First-principles data

According to PBEsol, monoclinic Pb2 Sr1 Te3 [C2/m, #12] has a unit cell volume of 412.4 Å³, a number of atoms in the cell of 12 and a volume per atom of 34.37 Å³. According to HSE06, C40 TiSi<sub>2</sub> has a unit-cell volume of 125.0 Å³, a number of atoms in the cell of 9 and a volume per atom of 13.88 Å³. At the AM05 level, monoclinic Hf1 N3 Ta1 Zr1 [C2/c, #15] shows a cell volume V of 268.4 Å³, a number of formula units Z of 4 and a volume per atom of 11.18 Å³. At the r2SCAN+rVV10 level, triclinic Al1 Au6 P3 [P-1, #2] shows a unit cell volume of 368.4 Å³ and a number of atoms in the cell of 20. According to vdW-DF-cx+U, CuZnHgBS4 [I-4] has a unit cell volume (16 atoms) of 280.0 Å³ and a volume per atom of 17.50 Å³. According to PBE, zinc-blende CuI has a cell volume V of 223.7 Å³ and a number of formula units Z of 4. At the r2SCAN level, monoclinic Ba1 Cr5 S8 [C2/m, #12] shows a unit-cell volume (Z = 2) of 516.9 Å³ and a volume per atom of 18.46 Å³. At the r2SCAN level, orthorhombic Fe1 Ga1 [Pnma, #62] shows a cell volume (8 atoms) of 104.2 Å³. At the SevenNet-0 (machine-learned potential) level, monoclinic Hf1 O4 Si1 [P2, #3] shows a unit cell volume (Z = 3) of 307.0 Å³. According to r2SCAN, ZnAgIn [P4/nmm] has a cell volume V of 112.7 Å³ and a number of formula units Z of 2. According to r2SCAN, tetragonal Sb1 Y5 Zn2 [I4/mcm, #140] has a cell volume V of 839.4 Å³ and a number of formula units Z of 4. At the MS2 level, B2 YRh [Pm-3m] shows a unit cell volume (2 atoms) of 39.62 Å³. At the PET-MAD-S 1.6 (machine-learned potential) level, monoclinic Ba5 S3 Se1 Te1 [Cm, #8] shows a unit-cell volume of 715.0 Å³, a number of formula units Z of 2 and a volume per atom of 35.75 Å³. At the SevenNet-0 (machine-learned potential) level, monoclinic Ge1 Si3 [Cm, #8] shows a unit cell volume of 506.9 Å³, a number of formula units Z of 6 and a volume per atom of 21.12 Å³. According to r2SCAN, epsilon-Hf<sub>3</sub>N<sub>2</sub> has a unit cell volume (hexagonal axes) of 207.4 Å³ and a number of atoms in the cell of 15. According to r2SCAN+rVV10, cubic Al1 Nb2 Sc1 [F-43m, #216] has a unit cell volume (Z = 4) of 293.0 Å³. At the PBEsol level, hexagonal C1 O2 [P6<sub>2</sub>22, #180] shows a volume of the conventional unit cell of 72.60 Å³ and a number of atoms in the cell of 9. At the PBE0 level, α-NiS shows a conventional cell volume of 58.16 Å³ and a number of atoms in the cell of 4. According to r2SCAN+U, tetragonal F1 Mn2 N1 [I-42d, #122] has a unit cell volume (Z = 4) of 229.6 Å³. According to PBEsol, trigonal Ag2 Au1 In1 [P-3m1, #164] has a cell volume V of 72.82 Å³ and a number of formula units Z of 1. At the r2SCAN level, monoclinic Au2 Hg1 Se3 Sn1 Te1 [Cm, #8] shows a volume of the unit cell (16 atoms) of 463.5 Å³. At the r2SCAN+SOC level, orthorhombic Nb1 Ta1 V1 W9 [Imm2, #44] shows a volume of the unit cell (Z = 2) of 383.3 Å³ and a volume per atom of 15.97 Å³. According to MACE-MPA-0 (machine-learned potential), hexagonal Bi2 P1 Sc6 [P-62m, #189] has a conventional cell volume of 200.6 Å³ and a number of formula units Z of 1. At the HSE06 level, AgSnSiP3 [P1] shows a volume of the unit cell of 131.4 Å³ and a number of formula units Z of 1.